Simulation summary

barium metatantalate (BaTa2O6) in Pbam, (010) surface plane by DFT (r2SCAN) => surface formation energy 0.9 J/m²
Ba2TaOS3 in Immm by DFT (r2SCAN) => Ba 5d contribution to N(EF) in states per eV per Ba atom 0.057, Ta 5d contribution to N(EF) in states per eV per Ta atom 0.91, O 2p contribution to N(EF) in states per eV per O atom 0.022, S 3p contribution to N(EF) in states per eV per S atom 0.056
C10H5Cl2NO2 in P-1, P = 2 GPa by r2SCAN-L (remark: doubtful) => harmonic average of the effective mass of holes over crystal directions 4.903 m₀
c-BN(001) contacted by Ti2N by r2SCAN with HSE06 band edges (remark: this method failed its lab check) => ΦBn 3.43 eV, ΦBp 2.35 eV
CdTe(001) contacted by Ta2AlC by DFT (r2SCAN) => specific interface energy γi 0.53 J/m²
CsRbLi2Cd2Te4 in C222 by DFT (PBEsol) => K0 20 GPa
Mn2(SO3)(OH)2 in Pnma by r2SCAN+U => formation enthalpy -1.6 eV atom⁻¹
amorphous In2O3–SnO2–ZnO–WO3 (28.2 mol% In2O3, 37.2 mol% SnO2, 26.9 mol% ZnO, 7.7 mol% WO3) by r2SCAN with HSE06's shift (remark: a learned potential made the glass) => refractive index n at λ = 633 nm 2.101